Calculated properties

Crystal  Symmetry  Theory  Result
C10H12O8  P-1  PET-OMat-S+D3(BJ) (machine-learned potential)  unit cell volume (Z = 1) 294.4 Å³
ScGeSbTe$_{4}$  #67  LDA  unit cell volume 815.9 Å³; number of formula units Z 4; volume per atom 29.14 Å³
SrLa$_{4}$Se$_{5}$  #139  PET-OMAD-S (machine-learned potential)  unit cell volume 552.4 Å³; number of atoms in the cell 20
BeMg$_{3}$O$_{4}$  #121  MACE-MPA-0 (machine-learned potential)  unit cell volume 172.4 Å³; number of atoms in the cell 16; volume per atom 10.78 Å³
BiNbO$_{4}$  #65  SevenNet-0 (machine-learned potential)  unit cell volume (12 atoms) 176.4 Å³
RbGdTiO4  P4/nmm  PBE  unit cell volume 205.2 Å³; number of formula units Z 2
BaCu$_{6}$CdIn$_{6}$O$_{14}$  #148  HSE06  unit cell volume (hexagonal axes) 1231 Å³; number of atoms in the cell 84; volume per atom 14.65 Å³
Cu$_{2}$PdAlSe$_{4}$  #121  r²SCAN  unit cell volume 345.0 Å³; number of atoms in the cell 16